{"formula": "tetragonal Fe3Ni2", "sg": "I4/mmm, tetragonal", "xc": "DFT-r2SCAN", "volume of the unit cell [Å³]": 113.4, "number of formula units Z": 2}
{"formula": "HfTiNi2H6", "sg": "Amm2", "xc": "DFT-r2SCAN", "volume of the unit cell [Å³]": 144.4, "number of formula units Z": 2}